- Ag3TaTe4 (P-43m): r2SCAN+rVV10 isochoric heat capacity (50 K) 96.8 J/(mol K), isochoric heat capacity (100 K) 156.8 J/(mol K), isochoric heat capacity (200 K) 186.4 J/(mol K), isochoric heat capacity (298 K) 193.6 J/(mol K), isochoric heat capacity (600 K) 198.4 J/(mol K), isochoric heat capacity (1000 K) 199.2 J/(mol K)
- Ca2SnSe3 (P-3m1): r2SCAN+rVV10 isochoric heat capacity (50 K) 59.4 J/(mol K), isochoric heat capacity (100 K) 111.0 J/(mol K), isochoric heat capacity (200 K) 138.0 J/(mol K), isochoric heat capacity (298 K) 144.0 J/(mol K), isochoric heat capacity (600 K) 148.2 J/(mol K), isochoric heat capacity (1000 K) 149.4 J/(mol K)
- MgHf3N4 (Pm-3m): DFT-r2SCAN isochoric heat capacity (50 K) 24.0 J/(mol K), isochoric heat capacity (100 K) 63.2 J/(mol K), isochoric heat capacity (200 K) 120.8 J/(mol K), isochoric heat capacity (298 K) 153.6 J/(mol K), isochoric heat capacity (600 K) 185.6 J/(mol K), isochoric heat capacity (1000 K) 194.4 J/(mol K)
- CoHfF6 (R-3): r2SCAN+U isochoric heat capacity (50 K) 40.8 J/(mol K), isochoric heat capacity (100 K) 92.8 J/(mol K), isochoric heat capacity (200 K) 145.6 J/(mol K), isochoric heat capacity (298 K) 168.8 J/(mol K), isochoric heat capacity (600 K) 190.4 J/(mol K), isochoric heat capacity (1000 K) 196.0 J/(mol K)
- C6H6CuN5 (Pmmn): r2SCAN+rVV10 isochoric heat capacity (50 K) 74 J/(mol K), isochoric heat capacity (100 K) 135 J/(mol K), isochoric heat capacity (200 K) 196 J/(mol K), isochoric heat capacity (298 K) 232 J/(mol K), isochoric heat capacity (600 K) 308 J/(mol K), isochoric heat capacity (1000 K) 364 J/(mol K)
- SrV2O6 (Pnma): DFT-r2SCAN isochoric heat capacity (50 K) 25.2 J/(mol K), isochoric heat capacity (100 K) 71.1 J/(mol K), isochoric heat capacity (200 K) 133.2 J/(mol K), isochoric heat capacity (298 K) 164.7 J/(mol K), isochoric heat capacity (600 K) 203.4 J/(mol K), isochoric heat capacity (1000 K) 216.0 J/(mol K)
- MgCdGe2P4 (I-4): DFT-r2SCAN isochoric heat capacity (50 K) 43.2 J/(mol K), isochoric heat capacity (100 K) 92.0 J/(mol K), isochoric heat capacity (200 K) 152.8 J/(mol K), isochoric heat capacity (298 K) 175.2 J/(mol K), isochoric heat capacity (600 K) 192.8 J/(mol K), isochoric heat capacity (1000 K) 196.8 J/(mol K)
- Y6WO12 (R-3): DFT-r2SCAN isochoric heat capacity (50 K) 53 J/(mol K), isochoric heat capacity (100 K) 154 J/(mol K), isochoric heat capacity (200 K) 300 J/(mol K), isochoric heat capacity (298 K) 372 J/(mol K), isochoric heat capacity (600 K) 443 J/(mol K), isochoric heat capacity (1000 K) 462 J/(mol K)
- Y4Te2SeS4 (C2/m): r2SCAN+rVV10 isochoric heat capacity (50 K) 87 J/(mol K), isochoric heat capacity (100 K) 173 J/(mol K), isochoric heat capacity (200 K) 238 J/(mol K), isochoric heat capacity (298 K) 256 J/(mol K), isochoric heat capacity (600 K) 270 J/(mol K), isochoric heat capacity (1000 K) 273 J/(mol K)
- Y2Zr2O7 (C2/m): DFT-r2SCAN isochoric heat capacity (50 K) 37 J/(mol K), isochoric heat capacity (100 K) 97 J/(mol K), isochoric heat capacity (200 K) 176 J/(mol K), isochoric heat capacity (298 K) 216 J/(mol K), isochoric heat capacity (600 K) 256 J/(mol K), isochoric heat capacity (1000 K) 267 J/(mol K); vs measured: Y2Zr2O7 (Fm-3m): heat capacity 215.03 J/(mol K) (298 K)
- 1T-TiTe2 (P-3m1): r2SCAN+rVV10 isochoric heat capacity (50 K) 30.0 J/(mol K), isochoric heat capacity (100 K) 55.2 J/(mol K), isochoric heat capacity (200 K) 68.7 J/(mol K), isochoric heat capacity (298 K) 72.0 J/(mol K), isochoric heat capacity (600 K) 74.1 J/(mol K), isochoric heat capacity (1000 K) 74.7 J/(mol K)
- Sr2CoRhO6 (C2/m): r2SCAN+U isochoric heat capacity (50 K) 36 J/(mol K), isochoric heat capacity (100 K) 96 J/(mol K), isochoric heat capacity (200 K) 171 J/(mol K), isochoric heat capacity (298 K) 205 J/(mol K), isochoric heat capacity (600 K) 236 J/(mol K), isochoric heat capacity (1000 K) 244 J/(mol K)
- Ba2MgAsP (Cmc21): r2SCAN+rVV10 isochoric heat capacity (50 K) 47.0 J/(mol K), isochoric heat capacity (100 K) 86.5 J/(mol K), isochoric heat capacity (200 K) 112.0 J/(mol K), isochoric heat capacity (298 K) 118.5 J/(mol K), isochoric heat capacity (600 K) 123.0 J/(mol K), isochoric heat capacity (1000 K) 124.0 J/(mol K)
- MnSbSe4 (C2/m): r2SCAN+rVV10 isochoric heat capacity (50 K) 51.6 J/(mol K), isochoric heat capacity (100 K) 103.8 J/(mol K), isochoric heat capacity (200 K) 135.0 J/(mol K), isochoric heat capacity (298 K) 142.8 J/(mol K), isochoric heat capacity (600 K) 147.6 J/(mol K), isochoric heat capacity (1000 K) 148.8 J/(mol K)
- BaSeF (C2/m): r2SCAN+rVV10 isochoric heat capacity (50 K) 28.5 J/(mol K), isochoric heat capacity (100 K) 51.6 J/(mol K), isochoric heat capacity (200 K) 66.9 J/(mol K), isochoric heat capacity (298 K) 71.1 J/(mol K), isochoric heat capacity (600 K) 73.8 J/(mol K), isochoric heat capacity (1000 K) 74.4 J/(mol K)
- AmAsO4 (I4_1/a): DFT-r2SCAN isochoric heat capacity (50 K) 21.0 J/(mol K), isochoric heat capacity (100 K) 50.4 J/(mol K), isochoric heat capacity (200 K) 90.0 J/(mol K), isochoric heat capacity (298 K) 111.6 J/(mol K), isochoric heat capacity (600 K) 136.8 J/(mol K), isochoric heat capacity (1000 K) 144.6 J/(mol K)